DFT results

With PET-OMat-S (machine-learned potential), we obtain for Ta2TiCrO8 (space group Imm2) a unit cell volume (24 atoms) of 274.0 Å³ and a volume per atom of 11.42 Å³. With r²SCAN+U, we obtain for iron rhenium oxide (FeReO$_{5}$) (space group Cmc2$_{1}$, no. 36) a cell volume of 479.6 Å³ and a number of formula units Z of 4. With vdW-DF3-opt1, we obtain for the Sc-Rh-Zn compound Sc$_{3}$RhZn$_{2}$ (space group P4/mmm, no. 123) a unit cell volume (Z = 1) of 104.0 Å³. Calculations on vanadium chromium aluminum carbide (V$_{3}$CrAl$_{2}$C$_{2}$) (space group P3m1, no. 156) with SevenNet-l3i5 (machine-learned potential) yield a cell volume V (Z = 1) of 94.84 Å³ and a volume per atom of 11.85 Å³. Calculations on HfCo5 (space group Cmmm) with r²SCAN yield a cell volume (12 atoms) of 146.5 Å³. Calculations on δ-zirconium(II) hydride with PBE yield a unit cell volume of 110.5 Å³ and a number of formula units Z of 4. Calculations on La$_{2}$AsO$_{4}$(N$_{3}$) (space group P$\bar{1}$, no. 2) with r²SCAN+rVV10 yield a unit cell volume of 338.2 Å³, a number of formula units Z of 2 and a volume per atom of 16.91 Å³. With PBEsol, we obtain for PbSnTi2O6 (space group P4/mmm) a unit cell volume of 119.7 Å³ and a number of atoms in the cell of 10. With r²SCAN, we obtain for barium strontium palladium phosphide (BaSrPd$_{2}$P$_{2}$) (space group P$\bar{3}$m1, no. 164) a conventional cell volume of 139.2 Å³ and a number of atoms in the cell of 6. Calculations on MoO$_{3}$ (molybdic anhydride) (space group P4/nmm, no. 129) with PBEsol yield a unit cell volume (8 atoms) of 112.0 Å³. With r²SCAN, we obtain for the Y-Sc compound Y$_{5}$Sc$_{4}$ (space group I4/mmm, no. 139) a unit-cell volume of 535.1 Å³ and a number of atoms in the cell of 18. With LDA, we obtain for the Cu-Au-Sn compound Cu$_{2}$Au$_{3}$Sn (space group P1, no. 1) (remark: doubtful: the cells may differ in a second way, such as a distortion that only some of them made, so their differences needn't come from the stated change) a volume of the conventional unit cell (Z = 1) of 94.48 Å³. Calculations on the Ir-Mg compound Ir$_{3}$Mg$_{4}$ (space group R$\bar{3}$m, no. 166) with LDA yield a conventional cell volume (hexagonal axes) of 332.7 Å³ and a number of atoms in the cell of 21. Calculations on the Sr-Mg-Au-Ag compound SrMg$_{2}$AuAg (space group Fmm2, no. 42) with r²SCAN yield a unit-cell volume of 485.1 Å³, a number of formula units Z of 4 and a volume per atom of 24.25 Å³. Calculations on SrThAsP (space group I4$_{1}$md, no. 109) with r²SCAN+rVV10 yield a unit cell volume (16 atoms) of 449.1 Å³. Calculations on bismuth tin telluride (Bi$_{2}$SnTe) (space group I$\bar{4}$2d, no. 122) with r²SCAN yield a unit cell volume of 691.8 Å³ and a number of formula units Z of 4.